{"compound": "alpha-VBiPbO₅", "method": "r²SCAN", "phonon entropy at 50 K [J/(mol K)]": 34.4, "phonon entropy at 100 K [J/(mol K)]": 83.2, "phonon entropy at 200 K [J/(mol K)]": 162.4, "phonon entropy at 298 K [J/(mol K)]": 220.8, "phonon entropy at 600 K [J/(mol K)]": 343.2, "phonon entropy at 1000 K [J/(mol K)]": 440.0}
{"compound": "CePdGeH", "space_group": "P4/nmm", "method": "r²SCAN", "energy above the ground-state hull [meV atom⁻¹]": 8, "E_coh [eV per atom]": 4.38, "Fermi-level density of states [per eV per atom]": 0.61, "bare Sommerfeld coefficient [mJ/(mol K²)]": 5.72, "theoretical density [g/cm^3]": 7.95}